Simulation summary

- SrPdGaSi2 (I-4m2): r2SCAN meta-GGA mean atoms-in-molecules (AIM) basin volume for Sr 17.4 Å3, mean atoms-in-molecules (AIM) basin volume for Pd 20.9 Å3, mean atoms-in-molecules (AIM) basin volume for Ga 16.5 Å3, mean atoms-in-molecules (AIM) basin volume for Si 19.3 Å3
- LaGeBi (Cmcm): r2SCAN+rVV10 volume 28.3 Å³ per atom
- monteponite (CdO): r2SCAN meta-GGA energy above hull (E_hull) 0.0 meV per atom, cohesive energy E_c 3.21 eV/atom, D_calc 8.18 g/cm3 [observed: cohesive energy 148 kcal/mol, or 3.21 eV per atom (six-coordinate structure), density 8150 kg/m³ (cubic, 298 K)]
- CuGa4Al (I4/mcm): r2SCAN meta-GGA reflectivity for light of wavelength 450 nm 83 %, reflectivity for light of wavelength 550 nm 82 %, reflectivity for light of wavelength 633 nm 81 %, reflectivity for light of wavelength 650 nm 81 %
- BaNb3O7N (Cm): r2SCAN meta-GGA nearest-neighbour Nb–N distance 1.77 Å, nearest-neighbour Nb–O distance 1.79 Å, nearest-neighbour Ba–N distance 2.71 Å, nearest-neighbour Ba–O distance 2.73 Å
- BaMn2Sn2 (I4/mmm), (101) surface, ending in Sn over Mn: r2SCAN meta-GGA atom-projected moment m of the Mn atoms closest to the surface 4.04 μ_B
- conichalcite (CaCu(AsO4)(OH)), at a temperature of 300 K: r2SCAN meta-GGA median mean free path of heat carriers 20 nm, median phonon group velocity (heat-carrying modes) 3.0 km/s, median τ of heat-carrying phonons 6.5 ps
- SrxPb1−xZrO3 (x = 0.5)/BiLuO3 heterostructure on BiLuO3(001): a dielectric-dependent hybrid + spin-orbit coupling (remark: this method failed a lab check: barrier for electrons) conduction band offset (second layer relative to the first layer) -0.745 eV
- Ti3Rh2NiGaAl2 (Amm2), neutral V(Ti) center (site 2 of 2), pure-element reservoirs, 27-atom supercell: r2SCAN+rVV10 E_f 3.33 eV
- BaCuZn2F8 (P-1): r2SCAN and HSE06 static dielectric constant ε_0 7.0
- PbUO4 (Pbcm), electrons: r2SCAN + spin-orbit coupling (remark: The undoped crystal's own electrons and holes change the coefficient by 10 μV/K or more up to 10¹⁸ per cm³ at 900 K, and the second set's often at heavier doping and lower temperature too. Those values hang on the gap, and on giving electrons and holes the same relaxation time. r2SCAN usually makes a gap too narrow. HSE06 gives these bands a gap of 2.77 eV; The electrons are so heavy that they may hop rather than move in bands, which the calculation assumes) peak thermoelectric power factor per relaxation time at 300 K 4.8 ×10¹⁰ W/(m K² s), peak thermoelectric power factor per relaxation time at 600 K 4.3 ×10¹⁰ W/(m K² s), peak thermoelectric power factor per relaxation time at 900 K 3.6 ×10¹⁰ W/(m K² s)
- W3Rh5 (Amm2): r2SCAN meta-GGA real dielectric function ε_1(633 nm) 4.6, imaginary part of the relative permittivity at 633 nm 38
- Cs2CuF6 (I4/mmm): r2SCAN meta-GGA ab-plane effective electron mass 8.7 mₑ, effective mass of electrons along the crystallographic c axis 6.7 mₑ
- Y2AlGe3 (Pnma): r2SCAN meta-GGA closest Ge–Ge contact distance 2.52 Å, nearest-neighbour Al–Ge distance 2.54 Å, nearest-neighbour Y–Ge distance 2.96 Å
- Er2Mn2O7 (Fd-3m): r2SCAN+U (remark: 4f levels left out; 4f moments left out) ∂E_g/∂p 26.1 meV/GPa, calculated hydrostatic deformation potential of the gap (dE_g/dlnV) -5.61 eV, calculated rate of change of the minimum vertical gap with the natural logarithm of volume -6.20 eV, logarithmic volume derivative of the magnetic moment 0.61, bulk modulus (K) 215 GPa
- Sr5YIn6 (Immm): r2SCAN meta-GGA interband imaginary permittivity ε″ at 0.5 eV 72, interband imaginary permittivity ε″ at 0.75 eV 39, interband imaginary permittivity ε″ at 1 eV 28, interband imaginary permittivity ε″ at 1.25 eV 21, interband imaginary permittivity ε″ at 1.5 eV 21, interband imaginary permittivity ε″ at 2 eV 16
- Sc2In3GaN6 (Pm), neutral Sc vacancy (site 1 of 2), 24-atom cell: DFT (PBEsol) (remark: doubtful: the moment doesn't fit the electron count, so bands are partly filled on this k-mesh) net spin magnetic moment per cell 1.901 μ_B, maximum site-projected spin moment 0.332 μ_B
- Ti3Ru (Immm): r2SCAN meta-GGA density of states within about 0.2 eV of the Fermi energy 1.006 states/eV per atom, ⟨v_F⟩ 2.739 10⁵ m/s
- YxGd1−xTiO3 (x = 0.625) (Pnma), random substitutional alloy: r2SCAN+U formation energy per atom -3.58 eV/atom
- amorphous In50Ga35Zn9Al6 oxide: r2SCAN+rVV10 (remark: a learned potential made the glass) material density 5.91 g/cm3
- 2D heterostructure TiNBr/SnSe2: r2SCAN+rVV10 binding energy E_b 11.24 meV/Å², vertical distance between the layers 3.473 Å, interface dipole Δ -0.017 eV
- Ba3SrTa2O9 (P6_3/m), biaxial ε_∥ = +1.6%, (0001) plane: SevenNet-l3i5 (machine-learned potential) E_strain 4.211 meV per atom, mean in-plane stress (negative in compression) 2.435 GPa
- Ga2AlB2Sb5 (R3m): DFT (PBEsol) (remark: without LO-TO splitting) highest-frequency Γ mode without LO–TO splitting 563 cm-1
- rutile GeO2 (P4_2/mnm), (F(O)–N(O)) defect complex: PBE0 (remark: F_O–N_O(+6) may not be converged; the host may rearrange around F_O–N_O(+6); N_O(+5) can rearrange into a lower defect; N_O(+5) may not be converged; the host may rearrange around N_O(+5)) association energy for (F(O)–N(O))^•••••• from F(O)^• + N(O)^••••• (energy released on pairing) -1.08 eV
- AgPdF4 (P2_1/c): r2SCAN meta-GGA elastic stiffness C11 80.1 GPa, elastic stiffness C12 62.4 GPa, elastic stiffness C13 50.0 GPa, elastic stiffness C22 95.7 GPa, elastic stiffness C23 58.5 GPa, elastic stiffness C33 89.0 GPa
- CdZn3S4 (Amm2), biaxial ε_∥ = -1.6%, (001) plane: DFT (PBEsol) wavenumber of the lowest-lying optical phonon at the Brillouin zone centre (negative if imaginary) 45.85 cm-1, mean clamped-ion dielectric constant 6.206, directionally averaged long-wavelength refractive index 2.491
- TaW4Mo (P21/m): r2SCAN meta-GGA bandwidth of hyperbolic dispersion 0.00 eV, average imaginary part of the interband relative permittivity (800–2500 nm) 30
- SrMo2O4(AsO4)2 (P2_1/c): r2SCAN meta-GGA electron occupation of the 4d subshell per molybdenum atom 3.4, centroid of the occupied Mo 4d PDOS (E_VBM = 0) -3.88 eV, electron occupation of the 4s subshell per arsenic atom 0.5, centroid of the occupied As 4s PDOS (E_VBM = 0) -8.44 eV, electron occupation of the 4p subshell per arsenic atom 1.1, centroid of the occupied As 4p PDOS (E_VBM = 0) -4.65 eV
- BaFBr (P4/nmm), lattice parameters set to BaFCl values: WC effective mass of electrons 0.48 mₑ
- Ag2W2O7 (P-1): r2SCAN meta-GGA elastic shear modulus 24.4 GPa, elastic modulus 65.1 GPa, Poisson's coefficient ν 0.33, D_calc 7.68 g/cm3, bulk modulus (K) 55.5 GPa, universal anisotropy factor A_U 3.1
- Ti3W3B4 (Amm2): r2SCAN meta-GGA Ti 3d partial density of states at the Fermi level per eV per Ti atom 0.50, W 5d partial density of states at the Fermi level per eV per W atom 0.33, B 2p partial density of states at the Fermi level per eV per B atom 0.085
- (10-2)-oriented PrSc3(BO3)4 surface (C2/c), half a layer of B4O12 termination above PrSc3, from the bulk band edges: r2SCAN meta-GGA (remark: 4f levels left out) conduction band minimum below the vacuum level 2.73 eV